Calculated properties

formula; space group; theory; result
MgTa2Ti; P4/mmm; GGA-PBEsol; "cell volume (4 atoms) 71.67 Å³; volume per atom 17.92 Å³"
Zr2Mo2CN; P2/m; HSEsol; "cell volume 82.77 Å³; number of formula units Z 1"
Y8Te4Se3S; R-3m; r²SCAN+rVV10; "cell volume (hexagonal axes) 1245 Å³; number of formula units Z 3; volume per atom 25.94 Å³"
WNi9Zn2; I4/mmm; r²SCAN; cell volume (24 atoms) 270.2 Å³
vacancy-ordered double perovskite cesium hafnium bromide; Fm-3m; r²SCAN+rVV10; cell volume (Z = 4) 1250 Å³
wurtzite zinc oxide; P6_3mc; PET-OMAD-S (machine-learned potential); "cell volume (4 atoms) 47.24 Å³; volume per atom 11.81 Å³"
Ni6MnO8; Cm; r²SCAN+U; "cell volume 287.1 Å³; number of formula units Z 2"
Y3AuSn3; C2/m; r²SCAN; cell volume (28 atoms) 719.6 Å³
GeSiC2; R3m; GGA-PBE; "cell volume (hexagonal axes) 142.5 Å³; number of formula units Z 3"
Cu4SiP8; I41/a; HSE; "cell volume 854.9 Å³; number of atoms in the cell 52"
InBN2; P3m1; WC; cell volume (Z = 1) 41.47 Å³
LiAgF3; P-1; r²SCAN; "cell volume 130.5 Å³; number of atoms in the cell 10"